First-principles data

According to r²SCAN+rVV10, Ba<sub>2</sub>Te<sub>3</sub> in P-1 has an energy offset between the first and second valence bands of 0.25 eV.